Calculations on Cd₃AsI₃ (Pm) with r2SCAN+rVV10 yield a density of 5.13 g/cm³, an energy above competing phases of 15 meV/atom and a cohesive energy of 2.13 eV/atom. Calculations on AlFe₂Tc₄Ge (R3̄m) with DFT (PBE) yield a magnetic moment of 0.00 μB per atom. With vdW-DF3-opt2, we obtain for ordered Ba₀.₁₂₅Ca₀.₈₇₅BrF (Cmm2) a density of 4.11 g/cm³ and an energy above competing phases of 22 meV/atom. With r2SCAN+rVV10, we obtain for CuCs₃O₃ (P6₃/m) an energy above competing phases of 31 meV/atom.